DFT results

| Compound | Space group | Functional | Result |
|---|---|---|---|
| Sr$_2$CoO$_3$ | Immm | HSE06 | conventional cell volume (12 atoms) 171.1 Å³; volume per atom 14.25 Å³ |
| Ti3Pd4Au2 | P-1 | r2SCAN | unit cell volume (Z = 2) 281.2 Å³ |
| Ba$_2$GaO$_4$ | I4/mmm | vdW-DF2 | unit cell volume (14 atoms) 233.3 Å³ |
| Al$_2$Se$_3$ | Cc | MACE-MPA-0 (machine-learned potential) | conventional cell volume (20 atoms) 516.8 Å³; volume per atom 25.84 Å³ |
| TlAgMnCl$_4$ | P2$_1$/m | r²SCAN+U+rVV10 | unit cell volume (Z = 2) 360.8 Å³; volume per atom 25.77 Å³ |
| HfCo$_5$NiGe$_6$ | Cmm2 | PBEsol | volume of the conventional unit cell 331.7 Å³; number of atoms in the cell 26 |
| Hf$_2$PtS$_6$ | P$\bar{3}$m1 | vdW-DF3-opt1 | cell volume 185.6 Å³; number of atoms in the cell 9 |
| Cd2BeSe3 | Cmc21 | r²SCAN+rVV10 | cell volume 573.6 Å³; number of formula units Z 4 |